With DFT-r2SCAN, we obtain for Ag4Li2Pd3 [C2/m] a resistivity times mean free path along worst axis of 17.0 ×10⁻¹⁶ Ω m². Calculations on DyPPt [P-6m2] with DFT-r2SCAN yield a resistivity times mean free path along worst axis of 19.2 ×10⁻¹⁶ Ω m².